- B2 ScRu [Pm$\bar{3}$m]: LDA volume of the unit cell 31.02 Å³, number of atoms in the cell 2, volume per atom 15.51 Å³
- monoclinic HfRuI$_{2}$Br$_{4}$ [C2/m]: HSE06+D3 volume of the unit cell (16 atoms) 531.0 Å³